First-principles data

Q: What does DFT-r2SCAN give for CuInW₂O₈ (C2/c, monoclinic)?
A: The adhesion work on the Ag(111) surface (r2SCAN meta-GGA) is 0.67 J m⁻², the interfacial energy with Ag(111) (r2SCAN) is 0.78 J m⁻² and the wetting ratio W_ad/2γ with Ag(111) (r²SCAN) is 0.37.